## Cu5RhBr12 in C2/m
r2SCAN+U+rVV10 results
electrons per atom (filled shells, Cu 3d): 9.6
band centre from the Fermi level (filled shells, Cu 3d): -3.53 eV
electrons per atom (filled shells, Rh 4d): 7.8
band centre from the Fermi level (filled shells, Rh 4d): -2.77 eV
electrons per atom (filled shells, Br 4p): 5.4
band centre from the Fermi level (filled shells, Br 4p): -3.03 eV

## Y2Ni3PtGa2 in P3m1
DFT-r2SCAN results
elastic constant (C11): 195 GPa
elastic constant (C12): 98.1 GPa
elastic constant (C13): 62.6 GPa
elastic constant (C33): 125 GPa
elastic constant (C44): 36.9 GPa
elastic constant (C14): 2.9 GPa

## Ca2ZrO4 in Pbam, Nb_Zr
DD-RSH-CAM results
transition level above valence band (+1/0): 4.54 eV
transition level below conduction band (+1/0): 2.40 eV
transition level above valence band (0/-1): 6.23 eV
transition level below conduction band (0/-1): 0.72 eV

## MgMn5O8 in I-4m2
DFT-HSE06 results
calculated band gap: 2.77 eV